{"formula": "orthorhombic Al3 C3 Sc1", "sg": "Pnma, No. 62", "xc": "r2SCAN's bands and phonons, by Fröhlich's formula", "larger of the electron and hole Fröhlich coupling constants, using r2SCAN phonons": 0.8}